Simulation summary

Q: What does r²SCAN give for Ba2(CO3)F2 (space group Pbcn) (at 300 K)?
A: The lattice contribution to the b-axis thermal conductivity is 1.5 W/(m·K) and the LTC along the c-axis is 1.3 W/(m·K).

Task: estimate the r²SCAN result for YBS3 (space group P21/c) (at T = 600 K).
Answer: κ_L 1.3 W/(m·K), isotopically pure κ_ph 1.3 W/(m·K), κ_lat (grain size 100 nm) 1.1 W/(m·K), thermal diffusivity of the lattice 0.63 mm²/s, ρc_v 2.00 MJ/(m³ K) and heat-capacity-weighted anharmonic linewidth-to-frequency ratio in percent 3.9

Task: estimate the r2SCAN+rVV10 result for AlIn4AgSe8 (space group P-42m) (at T = 600 K).
Answer: a-axis lattice thermal conductivity 0.94 W/(m·K), lattice contribution to the b-axis thermal conductivity 0.94 W/(m·K) and LTC along the c-axis 0.45 W/(m·K)

Q: What does r²SCAN give for NaSr3Gd(PO4)3F (space group P-3) (at 600 K)?
A: The a-axis lattice thermal conductivity is 0.96 W/(m·K), the lattice contribution to the b-axis thermal conductivity is 0.96 W/(m·K) and the LTC along the c-axis is 1.0 W/(m·K).

Q: What does r²SCAN give for CaGe2O5 (space group P-1) (at T = 300 K)?
A: The κ_L is 7.5 W/(m·K), the isotopically pure κ_ph is 7.6 W/(m·K), the κ_lat (grain size 100 nm) is 5.3 W/(m·K), the thermal diffusivity of the lattice is 2.8 mm²/s, the ρc_v is 2.65 MJ/(m³ K) and the heat-capacity-weighted anharmonic linewidth-to-frequency ratio in percent is 1.7.

Q: What does r2SCAN+U give for SnMn2O4 (space group Imma) (at T = 600 K)?
A: The a-axis lattice thermal conductivity is 5.8 W/(m·K), the lattice contribution to the b-axis thermal conductivity is 7.5 W/(m·K) and the LTC along the c-axis is 5.6 W/(m·K).

Task: estimate the r²SCAN result for Mg3CaO4 (space group Pmmm) (at T = 300 K).
Answer: a-axis lattice thermal conductivity 14 W/(m·K), lattice contribution to the b-axis thermal conductivity 9.4 W/(m·K) and LTC along the c-axis 8.5 W/(m·K)

Task: estimate the r2SCAN+rVV10 result for ordered Sn0.5Ge0.5Se (space group Pmn21) (at T = 600 K).
Answer: a-axis lattice thermal conductivity 2.0 W/(m·K), lattice contribution to the b-axis thermal conductivity 0.42 W/(m·K) and LTC along the c-axis 0.91 W/(m·K)

Task: estimate the r²SCAN result for WZ AlAs (at T = 600 K).
Answer: κ_L 34 W/(m·K), isotopically pure κ_ph 34 W/(m·K), κ_lat (grain size 100 nm) 15 W/(m·K), thermal diffusivity of the lattice 19 mm²/s, ρc_v 1.75 MJ/(m³ K) and heat-capacity-weighted anharmonic linewidth-to-frequency ratio in percent 0.80

Q: What does r2SCAN+U give for V2MnO6 (space group C2/c) (at T = 600 K)?
A: The κ_L is 1.6 W/(m·K), the isotopically pure κ_ph is 1.6 W/(m·K), the κ_lat (grain size 100 nm) is 1.5 W/(m·K), the thermal diffusivity of the lattice is 0.59 mm²/s, the ρc_v is 2.67 MJ/(m³ K) and the heat-capacity-weighted anharmonic linewidth-to-frequency ratio in percent is 7.9.

Task: estimate the r²SCAN result for Er2SrS4 (space group Pnma) (at T = 300 K).
Answer: κ_L 2.6 W/(m·K), isotopically pure κ_ph 2.7 W/(m·K), κ_lat (grain size 100 nm) 1.8 W/(m·K), thermal diffusivity of the lattice 1.6 mm²/s, ρc_v 1.61 MJ/(m³ K) and heat-capacity-weighted anharmonic linewidth-to-frequency ratio in percent 2.0

Q: What does r²SCAN give for orthorhombic TiEu2O5 (at T = 300 K)?
A: The κ_L is 6.1 W/(m·K), the isotopically pure κ_ph is 6.1 W/(m·K), the κ_lat (grain size 100 nm) is 3.6 W/(m·K), the thermal diffusivity of the lattice is 2.6 mm²/s, the ρc_v is 2.34 MJ/(m³ K) and the heat-capacity-weighted anharmonic linewidth-to-frequency ratio in percent is 2.1.

Task: estimate the r²SCAN result for SnMgBa (space group Pnma) (at T = 600 K).
Answer: a-axis lattice thermal conductivity 1.2 W/(m·K), lattice contribution to the b-axis thermal conductivity 1.3 W/(m·K) and LTC along the c-axis 0.90 W/(m·K)

Task: estimate the r2SCAN+rVV10 result for LaRbSeS (space group R3m) (at T = 600 K).
Answer: a-axis lattice thermal conductivity 1.7 W/(m·K), lattice contribution to the b-axis thermal conductivity 1.7 W/(m·K) and LTC along the c-axis 0.91 W/(m·K)

Q: What does r²SCAN give for Pd2RbO3 (space group R-3m) (at T = 600 K)?
A: The a-axis lattice thermal conductivity is 4.3 W/(m·K), the lattice contribution to the b-axis thermal conductivity is 4.3 W/(m·K) and the LTC along the c-axis is 1.1 W/(m·K).

Q: What does r²SCAN give for ordered Ba0.5Sr0.5F2 (space group P4/mmm) (at T = 300 K)?
A: The κ_L is 5.7 W/(m·K), the isotopically pure κ_ph is 5.7 W/(m·K), the κ_lat (grain size 100 nm) is 3.8 W/(m·K), the thermal diffusivity of the lattice is 2.7 mm²/s, the ρc_v is 2.12 MJ/(m³ K) and the heat-capacity-weighted anharmonic linewidth-to-frequency ratio in percent is 2.9.

Task: estimate the r²SCAN result for BeCdS2 (space group I-42d) (at T = 600 K).
Answer: a-axis lattice thermal conductivity 4.3 W/(m·K), lattice contribution to the b-axis thermal conductivity 4.3 W/(m·K) and LTC along the c-axis 3.2 W/(m·K)

Task: estimate the r²SCAN result for Sc5CsS8 (space group C2/m) (at T = 300 K).
Answer: κ_L 2.9 W/(m·K), isotopically pure κ_ph 2.9 W/(m·K), κ_lat (grain size 100 nm) 2.3 W/(m·K), thermal diffusivity of the lattice 1.8 mm²/s, ρc_v 1.62 MJ/(m³ K) and heat-capacity-weighted anharmonic linewidth-to-frequency ratio in percent 2.0

Task: estimate the r²SCAN result for Al2Zn3Se6 (space group R3) (at T = 600 K).
Answer: a-axis lattice thermal conductivity 3.0 W/(m·K), lattice contribution to the b-axis thermal conductivity 3.0 W/(m·K) and LTC along the c-axis 3.3 W/(m·K)

Q: What does r2SCAN+rVV10 give for Ca3Te2Se (space group Immm) (at 600 K)?
A: The a-axis lattice thermal conductivity is 3.1 W/(m·K), the lattice contribution to the b-axis thermal conductivity is 3.8 W/(m·K) and the LTC along the c-axis is 3.0 W/(m·K).

Task: estimate the r²SCAN result for MgZn2O3 (space group Imm2) (at 600 K).
Answer: κ_L 14 W/(m·K), isotopically pure κ_ph 15 W/(m·K), κ_lat (grain size 100 nm) 9.2 W/(m·K), thermal diffusivity of the lattice 4.4 mm²/s, ρc_v 3.27 MJ/(m³ K) and heat-capacity-weighted anharmonic linewidth-to-frequency ratio in percent 2.3

Q: What does r2SCAN+rVV10 give for GePO3F (space group P21/c) (at T = 300 K)?
A: The a-axis lattice thermal conductivity is 2.6 W/(m·K), the lattice contribution to the b-axis thermal conductivity is 1.0 W/(m·K) and the LTC along the c-axis is 1.3 W/(m·K).

Task: estimate the r2SCAN+rVV10 result for AlPS4 (space group I222) (at T = 300 K).
Answer: κ_L 6.9 W/(m·K), isotopically pure κ_ph 7.0 W/(m·K), κ_lat (grain size 100 nm) 5.3 W/(m·K), thermal diffusivity of the lattice 5.0 mm²/s, ρc_v 1.39 MJ/(m³ K) and heat-capacity-weighted anharmonic linewidth-to-frequency ratio in percent 2.2

Task: estimate the r2SCAN+rVV10 result for LuCsS2 (space group P63/mmc) (at T = 600 K).
Answer: a-axis lattice thermal conductivity 2.3 W/(m·K), lattice contribution to the b-axis thermal conductivity 2.3 W/(m·K) and LTC along the c-axis 1.4 W/(m·K)

Q: What does r2SCAN+U give for CrSmTeO6 (space group P-31c) (at T = 600 K)?
A: The κ_L is 4.6 W/(m·K), the isotopically pure κ_ph is 4.6 W/(m·K), the κ_lat (grain size 100 nm) is 3.7 W/(m·K), the thermal diffusivity of the lattice is 1.5 mm²/s, the ρc_v is 2.98 MJ/(m³ K) and the heat-capacity-weighted anharmonic linewidth-to-frequency ratio in percent is 2.0.

Task: estimate the r2SCAN+rVV10 result for InMn2CuSe4 (space group I-42m) (at T = 300 K).
Answer: κ_L 5.3 W/(m·K), isotopically pure κ_ph 5.3 W/(m·K), κ_lat (grain size 100 nm) 2.7 W/(m·K), thermal diffusivity of the lattice 3.2 mm²/s, ρc_v 1.62 MJ/(m³ K) and heat-capacity-weighted anharmonic linewidth-to-frequency ratio in percent 2.1

Task: estimate the r2SCAN+U result for melilite CoSr2Si2O7 (at T = 300 K).
Answer: κ_L 2.1 W/(m·K), isotopically pure κ_ph 2.1 W/(m·K), κ_lat (grain size 100 nm) 1.6 W/(m·K), thermal diffusivity of the lattice 1.0 mm²/s, ρc_v 2.13 MJ/(m³ K) and heat-capacity-weighted anharmonic linewidth-to-frequency ratio in percent 3.7

Task: estimate the r2SCAN+U result for BaCoP2O8 (space group R-3) (at T = 300 K).
Answer: a-axis lattice thermal conductivity 6.8 W/(m·K), lattice contribution to the b-axis thermal conductivity 6.8 W/(m·K) and LTC along the c-axis 3.0 W/(m·K)

Q: What does r²SCAN give for ScRa2O3F (space group I4mm) (at T = 300 K)?
A: The a-axis lattice thermal conductivity is 5.2 W/(m·K), the lattice contribution to the b-axis thermal conductivity is 5.2 W/(m·K) and the LTC along the c-axis is 2.8 W/(m·K).

Task: estimate the r²SCAN result for Au2AgO4 (space group I41/a) (at T = 300 K).
Answer: κ_L 15 W/(m·K), isotopically pure κ_ph 15 W/(m·K), κ_lat (grain size 100 nm) 8.3 W/(m·K), thermal diffusivity of the lattice 6.1 mm²/s, ρc_v 2.52 MJ/(m³ K) and heat-capacity-weighted anharmonic linewidth-to-frequency ratio in percent 0.82

Task: estimate the r2SCAN+U result for SnCoZnO4 (space group Imma) (at T = 300 K).
Answer: a-axis lattice thermal conductivity 19 W/(m·K), lattice contribution to the b-axis thermal conductivity 25 W/(m·K) and LTC along the c-axis 20 W/(m·K)

Task: estimate the r²SCAN result for GaAgSiS4 (space group I-4) (at T = 600 K).
Answer: a-axis lattice thermal conductivity 1.3 W/(m·K), lattice contribution to the b-axis thermal conductivity 1.3 W/(m·K) and LTC along the c-axis 1.3 W/(m·K)